DFT results

At the PBE+D3(BJ) level, Td-WTe₂ shows a cell volume V of 294.3 Å³, a number of atoms in the cell of 12 and a volume per atom of 24.53 Å³.

According to HSE, FeB-type TiSi (Pnma) has a cell volume V (8 atoms) of 116.5 Å³.

At the r²SCAN+rVV10 level, fluorite-type CoSi2 (Fm-3m) shows a cell volume V (Z = 4) of 149.5 Å³ and a volume per atom of 12.46 Å³.

According to MACE-MPA-0 (machine-learned potential), MgZn4O5 (Cm) has a cell volume V of 247.5 Å³ and a number of formula units Z of 2.

At the GGA-PBE level, α-quartz SiO₂ shows a cell volume V of 120.9 Å³, a number of formula units Z of 3 and a volume per atom of 13.43 Å³.

According to r²SCAN, CsNaCeF₆ (No. 163) has a cell volume V of 400.9 Å³ and a number of formula units Z of 2.

At the r²SCAN level, CoAl (No. 198) shows a cell volume V (8 atoms) of 94.07 Å³.

At the SevenNet-l3i5 (machine-learned potential) level, Mg₃Zn₃HfO₈ (No. 12) shows a cell volume V of 330.7 Å³ and a number of atoms in the cell of 30.

According to r²SCAN, filled β-Mn-type Mo₃Re₂C has a cell volume V (24 atoms) of 328.6 Å³ and a volume per atom of 13.69 Å³.

At the GGA-PBEsol level, Sb2S2Se (I41md) shows a cell volume V of 655.0 Å³ and a number of atoms in the cell of 20.

At the r²SCAN level, Cu₄CdGe₂S₇ (No. 9) shows a cell volume V of 1072 Å³, a number of atoms in the cell of 56 and a volume per atom of 19.14 Å³.

According to r²SCAN, Y₂Pt₆Si (No. 166) has a cell volume V (hexagonal axes, Z = 3) of 474.9 Å³.